[PBEsol] BiCu2S3 (P2_1/c): unit cell volume (24 atoms) = 501.3 Å³
[r2SCAN] IrTaGe (P-62m): volume of the unit cell = 139.7 Å³, number of atoms in the cell = 9, volume per atom = 15.52 Å³
[r2SCAN] Ni2Sr2Ge2N (C2/m): conventional cell volume (Z = 2) = 269.2 Å³
[SevenNet-0 (machine-learned potential)] Pt (Fm-3m): unit cell volume = 63.00 Å³, number of atoms in the cell = 4
[r2SCAN] VBeKSe3 (Cmcm): volume of the conventional unit cell = 542.6 Å³, number of formula units Z = 4
[r2SCAN+U] FeCa2SbO6 (P2_1/m): unit cell volume = 234.4 Å³, number of formula units Z = 2
[LDA] Zr3CN (R3c): unit cell volume (hexagonal axes) = 430.9 Å³, number of atoms in the cell = 30
[HSE06+D3] TaGaCoS5 (P3m1): unit cell volume = 139.3 Å³, number of atoms in the cell = 8
[PBE] ilmenite-type zinc metastannate (R-3): cell volume (hexagonal axes, Z = 6) = 358.0 Å³
[PBEsol] CrAgSeTe (R3m): unit cell volume (hexagonal axes, Z = 3) = 314.4 Å³, volume per atom = 26.20 Å³
[HSE06] filled skutterudite Fe4CeP12 (Im-3): cell volume V = 462.1 Å³, number of atoms in the cell = 34, volume per atom = 13.59 Å³
[r2SCAN] PtHfLa (I4/mmm): unit-cell volume (Z = 4) = 301.8 Å³
[PBEsol] Hf3Tc2Pd (P4/mmm): volume of the conventional unit cell (6 atoms) = 102.6 Å³
[r2SCAN+U] Cu2B4O7 (I4_1cd): conventional cell volume = 963.0 Å³, number of formula units Z = 8
[PET-OMAD-S (machine-learned potential)] B2AlP2Sb (I-4m2): unit cell volume = 195.7 Å³, number of atoms in the cell = 12
[r2SCAN] Ra2BaWO6 (R-3): unit cell volume (hexagonal axes) = 526.5 Å³, number of formula units Z = 3